Computed values

formula, space group, theory, remark, result
monoclinic CoNi3HfZrSi4, P2, DFT-PBEsol, -, conventional cell volume 132.6 Å³; number of atoms in the cell 10; volume per atom 13.26 Å³
monoclinic CoPt7Ge4, Pm, DFT-PBEsol, doubtful: it relaxed to a cell whose proportions differ from the given one's by over 8%, conventional cell volume 176.3 Å³; number of formula units Z 1
monoclinic SrIr2S4, C2/m, DFT-r2SCAN, -, conventional cell volume 291.8 Å³; number of atoms in the cell 14; volume per atom 20.84 Å³
triclinic Bi3AsO4F4, P1, rVV10, -, conventional cell volume 212.1 Å³; number of atoms in the cell 12
HfGe2Si3N8, C2, PET-OMAD-S (machine-learned potential), -, conventional cell volume (28 atoms) 305.2 Å³
tetragonal CoPt2, I41/amd, DFT-r2SCAN, -, conventional cell volume (24 atoms) 340.3 Å³
monoclinic W2Te, C2/m, DFT-PBEsol, -, conventional cell volume 460.8 Å³; number of atoms in the cell 24; volume per atom 19.20 Å³
rhombohedral Mg3Zn4S5Se2, R3m, MACE-MPA-0 (machine-learned potential), -, "conventional cell volume (hexagonal axes, 42 atoms) 947.9 Å³"
tetragonal SrPd2As2, I4/mmm, PET-OMat-S (machine-learned potential), -, conventional cell volume (Z = 2) 204.0 Å³; volume per atom 20.40 Å³
B2 LuAu, Pm-3m, DFT-PBEsol, -, conventional cell volume 42.02 Å³; number of formula units Z 1
otavite (CdCO3), -, DFT-PBEsol, -, conventional cell volume (hexagonal axes) 344.7 Å³; number of atoms in the cell 30; volume per atom 11.49 Å³
tetragonal TiAg, I41/amd, DFT-HSE06, doubtful, conventional cell volume (Z = 4) 139.8 Å³; volume per atom 17.48 Å³
orthorhombic Zr7Rh2Pt2, Imm2, DFT-r2SCAN, -, conventional cell volume (Z = 2) 453.6 Å³
rhombohedral Sn4As3, R-3m, optB86b-vdW, -, "conventional cell volume (hexagonal axes, 21 atoms) 533.2 Å³; volume per atom 25.39 Å³"
monoclinic Ca2ZnAs2, Pm, r²SCAN+rVV10, -, conventional cell volume 1029 Å³; number of formula units Z 9; volume per atom 22.87 Å³
tetragonal Sr2HfSnO6, I4/m, MACE-MPA-0 (machine-learned potential), -, conventional cell volume 275.4 Å³; number of formula units Z 2